Computed values

[HSE06] ilmenite-type ZnSiO3, +2% biaxial strain in the (10-10) plane, other dimensions held (remark: doubtful): hole effective mass (harmonic mean over directions) = 1.614 m0
[SOGGA] AgZnCdTlS4 (I-4): hole effective mass (harmonic mean over directions) = 0.146 m0, largest normal-mode wavenumber at the simulation cell's Brillouin-zone center = 305.2 cm⁻¹